Calculated properties

| formula | space group | system | theory | remark | result |
|---|---|---|---|---|---|
| RbBrF$_6$ | #166 | p-type carriers | r2SCAN with spin–orbit coupling | The holes are so heavy that they may hop rather than move in bands, which the calculation assumes | Seebeck coefficient at room temperature and a carrier concentration of 1e+18 cm⁻³ 767 uV/K; Seebeck coefficient at room temperature and a carrier concentration of 1e+19 cm⁻³ 569 uV/K; Seebeck coefficient at room temperature and a carrier concentration of 1e+20 cm⁻³ 372 uV/K; Seebeck coefficient at room temperature and a carrier concentration of 1e+21 cm⁻³ 181 uV/K |
| BaCaTa$_2$O$_7$ | #71 | p-type carriers | HSE06 with spin–orbit coupling | - | Seebeck coefficient at room temperature and a carrier concentration of 1e+18 cm⁻³ 654 uV/K; Seebeck coefficient at room temperature and a carrier concentration of 1e+19 cm⁻³ 456 uV/K; Seebeck coefficient at room temperature and a carrier concentration of 1e+20 cm⁻³ 256 uV/K; Seebeck coefficient at room temperature and a carrier concentration of 1e+21 cm⁻³ 47 uV/K |
| Ba$_2$SrIn$_2$As$_4$ | #12 | p-type carriers | HSE06 with spin–orbit coupling | - | Seebeck coefficient at room temperature and a carrier concentration of 1e+18 cm⁻³ 502 uV/K; Seebeck coefficient at room temperature and a carrier concentration of 1e+19 cm⁻³ 305 uV/K; Seebeck coefficient at room temperature and a carrier concentration of 1e+20 cm⁻³ 122 uV/K; Seebeck coefficient at room temperature and a carrier concentration of 1e+21 cm⁻³ 44 uV/K |
| BiRhTeO6 | P-31c | electrons | HSE06 with spin–orbit coupling | - | Seebeck coefficient at room temperature and a carrier concentration of 1e+18 cm⁻³ -572 uV/K; Seebeck coefficient at room temperature and a carrier concentration of 1e+19 cm⁻³ -375 uV/K; Seebeck coefficient at room temperature and a carrier concentration of 1e+20 cm⁻³ -190 uV/K; Seebeck coefficient at room temperature and a carrier concentration of 1e+21 cm⁻³ -62 uV/K |
| Cu$_2$GaAlSe$_4$ | #82 | n-type conduction | HSE06 with spin–orbit coupling | - | Seebeck coefficient at room temperature and a carrier concentration of 1e+18 cm⁻³ -250 uV/K; Seebeck coefficient at room temperature and a carrier concentration of 1e+19 cm⁻³ -91 uV/K; Seebeck coefficient at room temperature and a carrier concentration of 1e+20 cm⁻³ -25 uV/K |
| C$_{10}$H$_{18}$CaO$_5$ | #2 | n-type conduction | r2SCAN with spin–orbit coupling | The electrons are so heavy that they may hop rather than move in bands, which the calculation assumes | Seebeck coefficient at room temperature and a carrier concentration of 1e+18 cm⁻³ -713 uV/K; Seebeck coefficient at room temperature and a carrier concentration of 1e+19 cm⁻³ -515 uV/K; Seebeck coefficient at room temperature and a carrier concentration of 1e+20 cm⁻³ -316 uV/K; Seebeck coefficient at room temperature and a carrier concentration of 1e+21 cm⁻³ -118 uV/K |
| Li2IrGa | F-43m | electrons | HSE06 with spin–orbit coupling | - | Seebeck coefficient at room temperature and a carrier concentration of 1e+18 cm⁻³ -3 uV/K; Seebeck coefficient at room temperature and a carrier concentration of 1e+19 cm⁻³ -3 uV/K; Seebeck coefficient at room temperature and a carrier concentration of 1e+20 cm⁻³ -3 uV/K; Seebeck coefficient at room temperature and a carrier concentration of 1e+21 cm⁻³ -3 uV/K |
| In$_2$(CN$_2$)$_3$ | #167 | p-type carriers | HSE06 with spin–orbit coupling | - | Seebeck coefficient at room temperature and a carrier concentration of 1e+18 cm⁻³ 715 uV/K; Seebeck coefficient at room temperature and a carrier concentration of 1e+19 cm⁻³ 517 uV/K; Seebeck coefficient at room temperature and a carrier concentration of 1e+20 cm⁻³ 319 uV/K; Seebeck coefficient at room temperature and a carrier concentration of 1e+21 cm⁻³ 130 uV/K |